[r²SCAN] tetragonal GdYH4 (P4/mmm, No. 123): magnetic moment = 0.00 μB/formula unit
[r²SCAN] monoclinic Zr3GaBiN2 (P2_1/m, No. 11): magnetic moment = 0.00 μB/formula unit